DFT results

According to r2SCAN+rVV10 with HSE06 band edges, a native Mg interstitial in rhombohedral Mg2BrCl3 [R-3m, No. 166] (Δμ at the growth limit of lowest defect ΔH_f) (remark: further charges may be stable) has a ΔE_f(q = +2) with the Fermi energy at the VBM of -6.75 eV, a ΔE_f(q = +1) with the Fermi energy at the VBM of -1.72 eV and a ΔE_f(q = 0) with the Fermi energy at the VBM of 4.04 eV.

At the r2SCAN with HSE06 band edges level, C incorporated on the O sublattice in orthorhombic magnesium selenate [Pnma, No. 62] (position 8d, fractional coordinates 0.12, 0.05, 0.33, host decomposition products as chemical reservoirs) (remark: further charges may be stable) shows a ΔE_f(q = +3) with the Fermi energy at the VBM of 0.32 eV, a ΔE_f(q = +2) with the Fermi energy at the VBM of 0.09 eV, a ΔE_f(q = +1) with the Fermi energy at the VBM of 2.59 eV, a ΔE_f(q = 0) with the Fermi energy at the VBM of 7.05 eV, a ΔE_f(q = -1) with the Fermi energy at the VBM of 11.70 eV and a ΔE_f(q = -2) with the Fermi energy at the VBM of 15.90 eV.

At the r2SCAN with HSE06 band edges level, Cl on O's site in Bi2Ti2O7 [C2/m] (site 8j at 0.23 0.33 0.74, in the growth that favours it most) (remark: further charges may be stable) shows a ΔE_f(q = +1) with the Fermi energy at the VBM of -0.94 eV and a ΔE_f(q = 0) with the Fermi energy at the VBM of 2.06 eV.

According to r2SCAN with HSE06 band edges, Sn on Ga's site in TaPtGa [F-43m] (in the growth that favours it most) (remark: further charges may be stable) has a ΔE_f(q = +1) with the Fermi energy at the VBM of -0.65 eV and a ΔE_f(q = 0) with the Fermi energy at the VBM of 0.97 eV.